| formula | symmetry | method | extinction coefficient k of the film at 365 nm | index of refraction of the film at 365 nm |
|---|---|---|---|---|
| trigonal Sc9Al3O2 | P-3m1 | r²SCAN, with independent particles | 2.02 | 1.89 |
| monoclinic Nb2Se3 | P21/m | r²SCAN, with independent particles | 1.75 | 3.04 |
| monoclinic La6Ir3Sn | P21/m | r²SCAN, with independent particles | 2.47 | 2.81 |